DFT results

Cs2LiScCl6 (R-3m) was studied in r²SCAN+rVV10 and r²SCAN, where its hole Frohlich coupling equals 6.08 and its mean longitudinal polar phonon equals 30 meV.